Computed values

| compound | symmetry | theory | remark | result |
|---|---|---|---|---|
| HfZr₃N₄ | P3m1, trigonal | DFT-r2SCAN | - | cell volume 97.28 Å³; number of atoms in the cell 8 |
| strontium orthotitanate (Sr₂TiO₄) | P4/mmm, tetragonal | DFT-r2SCAN | - | volume of the conventional unit cell (14 atoms) 191.5 Å³ |
| TiRe2Al | Fm-3m | BEEF-vdW | - | cell volume 237.0 Å³; number of atoms in the cell 16; volume per atom 14.81 Å³ |
| InAlBi₂ | Pmn2₁, orthorhombic | DFT-PBEsol | - | unit-cell volume (8 atoms) 278.5 Å³; volume per atom 34.82 Å³ |
| Si4C2SnGe | I-4 | MACE-MPA-0 (machine-learned potential) | - | unit cell volume 257.6 Å³; number of formula units Z 2 |
| Zr₂WGe₆ | C222, orthorhombic | HSEsol | - | volume of the conventional unit cell (Z = 2) 294.9 Å³ |
| KSrHg₂ | Fm3̄m, cubic | DFT-r2SCAN | - | conventional cell volume (16 atoms) 520.6 Å³ |
| Sc3Zr2N4 | R-3m | r²SCAN+SOC | - | conventional cell volume (hexagonal axes, Z = 3) 355.6 Å³ |
| Er₂MoO₆ | C2/c, monoclinic | DFT-HSE06 | - | unit cell volume (Z = 8) 892.1 Å³ |
| TiSiC₂ | P3m1, trigonal | MACE-MPA-0 (machine-learned potential) | - | cell volume 46.79 Å³; number of atoms in the cell 4 |
| BSF | P6₃mc, hexagonal | HSE06+D3 | - | volume of the conventional unit cell (6 atoms) 81.12 Å³ |
| MgSnSi2Sb4 | I-4 | DFT (LDA) | doubtful: it relaxed to a cell whose proportions differ from the given one's by over 8% | unit cell volume (16 atoms) 472.5 Å³ |